Compound, Symmetry, Functional, Remark, Total magnetization [μB per formula unit]
orthorhombic Ca₂LaAu, "Pnma, #62", r²SCAN, -, 0.17
monoclinic Sb(BF₄)F₄, "P2₁/c, #14", r²SCAN, -, 0.00
rhombohedral Sr₃Y₂Sb₄, "R3, #146", r²SCAN, -, 0.00
trigonal Fe₂PtNi₉, "P3̄m1, #164", r²SCAN, another spin order may be lower, 13.17
La2Ta2O7Br2, P42/m, r²SCAN, -, 0.00
CrMnAlC, P63mc, PBEsol, -, 1.91
K2NiF4-type Sr₂TiO₄, -, r²SCAN0, -, 0.00
tetragonal MnNiBi, "P4/nmm, #129", r²SCAN+rVV10, -, 4.43
tetragonal La₄CoZn₃, "P4/mmm, #123", r²SCAN, -, 1.09
LaLuO3, Pnma, HSE06, -, 0.00
CoMo2Ru3, P-6m2, r²SCAN, another spin order may be lower, 2.11
orthorhombic Li₃Ag, "Pmmn, #59", r²SCAN, -, 0.00
cubic CsBePO₄, "F4̄3m, #216", r²SCAN, -, 0.00
trigonal K₄Cu₂Sb₃Te₈, "P3̄m1, #164", r²SCAN, -, 0.00
orthorhombic NaYB₈, "Cmmm, #65", r²SCAN, -, 0.00
B1 CaSe, -, r²SCAN+rVV10, -, 0.00
CoTiF6, Fm-3m, AM05, not the ground state, 3.00
trigonal LuAlTeO₆, "P312, #149", HSE06, -, 0.00
Li2FeSiO4, Pmn21, r²SCAN, -, 0.00
Mn3Pd6Sn, C2/m, r²SCAN, -, 0.05
B2 ScCu, "Pm3̄m, #221", r²SCAN+rVV10, -, 0.00
NaGeTaO5, C2/c, r²SCAN, -, 0.00
tetragonal Sc₂RuIn, "P4/mmm, #123", PBE, -, 0.00
orthorhombic LiB₆C, "Amm2, #38", r²SCAN, -, 0.00